Calculated properties

At the r2SCAN meta-GGA level, Zr3Fe2Zn3 (space group P-62m) shows a local magnetic moment on Zr of -0.24 μB and a local magnetic moment on Fe of 2.23 μB. At the r2SCAN+U level, KLiPuBr6 (space group P-31c) shows a local magnetic moment on Pu of 4.03 μB and a local magnetic moment on Br of -0.04 μB. At the r2SCAN meta-GGA level, Ca4Th3PuN8 (space group R-3m) shows a local magnetic moment on Pu of 3.70 μB. At the r2SCAN meta-GGA level, CuMnSe2 (space group P-4m2) shows a local magnetic moment on Cu of -0.21 μB, a local magnetic moment on Mn of 4.06 μB and a local magnetic moment on Se of -0.10 μB.